First-principles data

AgInGeSe4 [I-4] by DFT-r2SCAN -> unit cell volume 373.9 Å³, number of atoms in the cell 14
GeSiCSn [Pmm2, #25] by DFT-PBEsol -> unit cell volume (4 atoms) 71.79 Å³
Ba2ZrSnO6 [P4/mmm, #123] by DFT-PBEsol -> unit cell volume 144.3 Å³, number of formula units Z 1, volume per atom 14.43 Å³
GdIr [Cmcm, #63] by DFT-r2SCAN -> unit cell volume (8 atoms) 175.2 Å³
CuAuSiTe3 [Cc, #9] by DFT-r2SCAN -> unit cell volume 664.3 Å³, number of atoms in the cell 24
Mg3Rh5B2 [P4/mbm, #127] by DFT-r2SCAN -> unit cell volume 260.0 Å³, number of atoms in the cell 20, volume per atom 13.00 Å³
Ga8AlGe3Br32 [C2/m] by rev-vdW-DF2 -> unit cell volume 2856 Å³, number of formula units Z 2
ordered MoSe1.8Te0.2 [Cm, #8] by MACE-MPA-0+D3(BJ) (machine-learned potential) -> unit cell volume 621.0 Å³, number of atoms in the cell 30